crystal; functional; remark; average Grüneisen parameter at 300 K; measured
B1 CsI; GGA-PBEsol; doubtful; 1.657; CsI (CsCl type, Pm-3m): Grüneisen parameter 2.01 (270 K, thermal expansion)